Computed values

D022 NbPd3 (I4/mmm) by r2SCAN => first moment of the normalized niobium partial phonon density of states 153 cm-1, first moment of the normalized palladium partial phonon density of states 148 cm-1
Sr6CaZr(BO3)6 (R-3) by r2SCAN => first moment of the normalized strontium partial phonon density of states 130 cm-1, first moment of the normalized calcium partial phonon density of states 224 cm-1, first moment of the normalized zirconium partial phonon density of states 239 cm-1, first moment of the normalized boron partial phonon density of states 895 cm-1, first moment of the normalized oxygen partial phonon density of states 460 cm-1
orthorhombic SCl2 (P212121) by r2SCAN+rVV10 => first moment of the normalized sulfur partial phonon density of states 241 cm-1, first moment of the normalized chlorine partial phonon density of states 163 cm-1
cubic RbSm3F10 (Fm-3m) by r2SCAN => first moment of the normalized rubidium partial phonon density of states 76 cm-1, first moment of the normalized samarium partial phonon density of states 156 cm-1, first moment of the normalized fluorine partial phonon density of states 272 cm-1
monoclinic NaPb2IO6 (P21/c) by r2SCAN => first moment of the normalized sodium partial phonon density of states 209 cm-1, first moment of the normalized lead partial phonon density of states 68 cm-1, first moment of the normalized iodine partial phonon density of states 265 cm-1, first moment of the normalized oxygen partial phonon density of states 401 cm-1
tetragonal Cu2GaAlTe4 (I-4) by r2SCAN+rVV10 => first moment of the normalized copper partial phonon density of states 128 cm-1, first moment of the normalized gallium partial phonon density of states 163 cm-1, first moment of the normalized aluminum partial phonon density of states 282 cm-1, first moment of the normalized tellurium partial phonon density of states 119 cm-1
monoclinic HgZnSe2 (Cm) by r2SCAN+rVV10 => first moment of the normalized mercury partial phonon density of states 60 cm-1, first moment of the normalized zinc partial phonon density of states 143 cm-1, first moment of the normalized selenium partial phonon density of states 154 cm-1
MnInGaF6 (P312) by r2SCAN+U => first moment of the normalized manganese partial phonon density of states 197 cm-1, first moment of the normalized indium partial phonon density of states 52 cm-1, first moment of the normalized gallium partial phonon density of states 248 cm-1, first moment of the normalized fluorine partial phonon density of states 279 cm-1
trigonal LiInMo3O8 (P3m1) by r2SCAN+U => first moment of the normalized lithium partial phonon density of states 474 cm-1, first moment of the normalized indium partial phonon density of states 170 cm-1, first moment of the normalized molybdenum partial phonon density of states 283 cm-1, first moment of the normalized oxygen partial phonon density of states 483 cm-1
cubic Gd4Ru6O19 (I23) by r2SCAN => first moment of the normalized gadolinium partial phonon density of states 96 cm-1, first moment of the normalized ruthenium partial phonon density of states 269 cm-1, first moment of the normalized oxygen partial phonon density of states 441 cm-1
trigonal MnInMoF6 (P-31c) by r2SCAN+U => first moment of the normalized manganese partial phonon density of states 195 cm-1, first moment of the normalized indium partial phonon density of states 54 cm-1, first moment of the normalized molybdenum partial phonon density of states 219 cm-1, first moment of the normalized fluorine partial phonon density of states 263 cm-1
half-Heusler TbNiSb (F-43m) by r2SCAN => first moment of the normalized terbium partial phonon density of states 121 cm-1, first moment of the normalized nickel partial phonon density of states 155 cm-1, first moment of the normalized antimony partial phonon density of states 137 cm-1